- hexagonal close-packed Mn: r²SCAN conventional cell volume 20.84 Å³, number of atoms in the cell 2